First-principles data

r²SCAN run on monoclinic RuP₄(001) surface, P termination above Ru finished: E_vac − EF = 5.09 eV